First-principles data

cubic CsVN2 (Fd-3m); vdW-DF-cx; ΔHf -1.22 eV per atom
tetragonal ScHg2Sn (P4/mmm); r²SCAN+rVV10, at 300 K with vibrations; r2SCAN volume at room temperature including vibrational effects 22.13 Å^3/atom
orthorhombic MnCo3 (Pmmn); DFT (r2SCAN); density of states at the Fermi level 0.86 per eV per atom
B-tantalum(V) oxide, Au_Ta; DD-RSH-CAM; ZPL of the conduction-band-to-defect transition (initial charge state -1) 3.29 eV; dFC (electron capture, initial charge state -1) 1.24 eV; ⟨ħω⟩ (e⁻ capture, initial q = -1) 77 meV; lower-bound estimate of the Huang–Rhys parameter S for electron trapping in charge state -1 16.2; classical energy barrier to non-radiative electron capture by the defect in charge state -1 0.85 eV; emission peak energy for radiative electron capture in charge state -1 2.05 eV
monoclinic Ba3Ga2Sb4 (C2/m); r²SCAN + SOC (remark: The undoped crystal's own electrons and holes change the coefficient by 10 μV/K or more up to 10²⁰ per cm³ at 300 K, up to 10²¹ at 600 K and up to 10²¹ at 900 K, and the second set's often at heavier doping and lower temperature too. Those values, of which some even have their sign reversed, hang on the overlap, and on giving electrons and holes the same relaxation time. r2SCAN can close a real gap. HSE06 gives these bands no gap); conductivity-to-relaxation-time ratio (undoped, most conductive direction, 300 K) 42 ×10¹⁸ per Ω m s; conductivity-to-relaxation-time ratio (undoped, most conductive direction, 600 K) 49 ×10¹⁸ per Ω m s; conductivity-to-relaxation-time ratio (undoped, most conductive direction, 900 K) 57 ×10¹⁸ per Ω m s; second-largest principal value of intrinsic σ/τ at room temperature 23 ×10¹⁸ per Ω m s; second-largest principal value of intrinsic σ/τ at 600 K 24 ×10¹⁸ per Ω m s; second-largest principal value of intrinsic σ/τ at 900 K 26 ×10¹⁸ per Ω m s
trigonal KPaV2O8 (P-3m1); DFT (r2SCAN); n(V 3d) per atom summed over filled states 2.9; band center ε_3d − E_VBM of occupied V states -2.65 eV; n(O 2p) per atom summed over filled states 4.7; band center ε_2p − E_VBM of occupied O states -1.72 eV
orthorhombic Ag2SbTe2Se (Cmc21); r²SCAN+rVV10; shortest Sb–Se bond length 2.56 angstrom; shortest Ag–Se bond length 2.59 angstrom; shortest Ag–Te bond length 2.74 angstrom
AgZn2GaO4 (Fmm2); WC; density of states within about 0.4 eV of the Fermi energy 0.290 states/eV per atom
monoclinic Sr2SiS8O28 (P21/c); r²SCAN shifted to the HSE06 gap; zero-frequency electronic refractive index 1.56; electronic contribution to the dielectric constant 2.44; refractive index at 589 nm 1.57; Δn (long-wavelength limit) 0.004; 589 nm birefringence 0.004; νd 78
magnesium metagermanate ilmenite, Mg_Ge; r²SCAN with HSE06 band edges (remark: further charges may be stable); luminescence band width at room temperature for capture of an electron by the defect with charge -1 0.72 eV
orthorhombic ZrIr (Cmcm); DFT (r2SCAN); interband ε2 at 3 eV 17; interband ε2 at 5 eV 15
orthorhombic Cm2SnS5 (Pbam); r²SCAN shifted to the HSE06 gap; zero-frequency electronic refractive index 2.98; electronic contribution to the dielectric constant 8.89; refractive index at 589 nm 3.33; Δn (long-wavelength limit) 0.086; 589 nm birefringence 0.206; photon energy hν at the 1 per micron onset of direct absorption 1.14 eV
Zr4Co3Ga (P4/mmm); DFT (r2SCAN) (remark: doubtful: it includes the strain energy of another functional's geometry); ΔHf -0.35 eV per atom
Cs2PbCu2Br6 (C2/m); r²SCAN+rVV10; energy above the convex hull 40 meV per atom; E_coh 3.13 eV per atom; mass per unit volume 4.76 g/cm3; formation energy per atom including spin-orbit coupling -1.122 eV per atom
Fm-3m LiF(100) on I4/mmm Sr3Ti2O7(001); r²SCAN+rVV10 with HSE06 band edges; valence band step from Sr3Ti2O7 to LiF -3.77 eV; conduction band step from Sr3Ti2O7 to LiF 4.62 eV
cubic ErPtSb (F-43m), conduction-band electrons; hybrid DFT (HSE06); thermoelectric power (TEP) at room temperature with doping of 1e+18 per cubic centimetre -214 μV/K; thermoelectric power (TEP) at room temperature with doping of 1e+19 per cubic centimetre -142 μV/K; thermoelectric power (TEP) at room temperature with doping of 1e+20 per cubic centimetre -159 μV/K; thermoelectric power (TEP) at room temperature with doping of 1e+21 per cubic centimetre -61 μV/K